Computed values

| Crystal | Symmetry | System | Theory | vL (polycrystal) [km/s] | Transverse sound velocity vt of the polycrystalline aggregate [km/s] | Debye temperature derived from elastic moduli [K] |
|---|---|---|---|---|---|---|
| orthorhombic Mo1 N1 Zr1 | #31 | - | PBEsol | 7.001 | 3.838 | 535.5 |
| tetragonal Be1 Te2 Zn1 | #122 | - | PBEsol | 4.197 | 2.387 | 270.8 |
| cubic Ba1 Ge1 Sr1 | #216 | - | PET-MAD-S 1.6+D3(BJ) (machine-learned potential) | 3.414 | 1.902 | 185.7 |
| cubic Ca2 Mg1 Mo1 O6 | #225 | - | HSE06 | 7.969 | 4.529 | 660.4 |
| orthorhombic Mn1 Pd2 | #63 | in the unit cell of MnFe2 | PBEsol | 8.399 | 3.712 | 579.7 |
| triclinic As4 Ge1 K3 Rb1 Sn1 | #1 | - | PBEsol | 2.978 | 1.521 | 159.0 |
| orthorhombic Al1 C1 Y1 | #63 | - | PBEsol | 6.861 | 4.144 | 541.8 |